compound, space group, method, result
Li2Ir, "P6_3/mmc, hexagonal", DFT-r2SCAN, cell volume (6 atoms) 87.00 Å³
Sc5SiSe5, C2/m, DFT-r2SCAN, cell volume 484.2 Å³; number of formula units Z 2
KP2, "Fd-3m, cubic", DFT-r2SCAN, cell volume 483.4 Å³; number of atoms in the cell 24
TiRh4In3, "I4/mmm, tetragonal", DFT-r2SCAN, cell volume (Z = 2) 257.0 Å³
ScZr3C3O, "Amm2, orthorhombic", DFT-r2SCAN, cell volume (16 atoms) 203.4 Å³
ZrFe5Ge, "P6_3/mmc, hexagonal", DFT-r2SCAN, cell volume 192.9 Å³; number of formula units Z 2; volume per atom 13.78 Å³
TiMoSe4, "P-6m2, hexagonal", rev-vdW-DF2, cell volume (Z = 1) 126.8 Å³
Nb3C, "Immm, orthorhombic", DFT-r2SCAN, cell volume (16 atoms) 241.6 Å³; volume per atom 15.10 Å³